Calculated properties

We ran r2SCAN meta-GGA on cubic Laves phase LuAl2 (Fd-3m) and found that its unit cell volume is 457.6 Å³, its number of formula units Z is 8 and its volume per atom is 19.07 Å³.
We ran SevenNet-0+D3(BJ) (machine-learned potential) on Ga2 In1 O6 Sc1 (R3, rhombohedral) and found that its unit cell volume (hexagonal axes, Z = 3) is 332.5 Å³ and its volume per atom is 11.08 Å³.
When In1 Na1 (Fd3̄m, cubic) is calculated with PET-OMAD-S (machine-learned potential), the unit cell volume is 390.8 Å³ and the number of atoms in the cell is 16.
We ran SevenNet-l3i5 (machine-learned potential) on Mo1 Nb1 V1 (I4mm, tetragonal) and found that its unit cell volume is 94.13 Å³, its number of formula units Z is 2 and its volume per atom is 15.69 Å³.
When As2 Cu1 Sb1 (I4̄2d, tetragonal) is calculated with HSE06+D3, the unit cell volume (Z = 4) is 369.8 Å³ and the volume per atom is 23.11 Å³.
When As4 Fe2 Mo1 V1 (Pm, monoclinic) is calculated with r2SCAN meta-GGA, the unit cell volume is 122.5 Å³ and the number of atoms in the cell is 8.
We ran BLYP+D3(BJ) on F1 Ga1 S1 (R3m, rhombohedral) and found that its unit cell volume (hexagonal axes, Z = 3) is 173.0 Å³.
We ran SCAN on Li3As (P63/mmc) and found that its unit cell volume is 128.2 Å³ and its number of atoms in the cell is 8.
We ran r2SCAN meta-GGA on O6 Sn1 Ta2 (C2, monoclinic) and found that its unit cell volume is 264.4 Å³ and its number of formula units Z is 2.
When Co1 Fe1 Pd1 (Imm2, orthorhombic) is calculated with PET-OMat-S (machine-learned potential), the unit cell volume is 71.83 Å³ and the number of atoms in the cell is 6.
We ran r2SCAN meta-GGA on La2PdCu (Amm2) and found that its unit cell volume (Z = 2) is 204.1 Å³.
When Ga6 Sc1 Y2 (P6/mmm, hexagonal) is calculated with MACE-MPA-0 (machine-learned potential), the unit cell volume (9 atoms) is 182.1 Å³.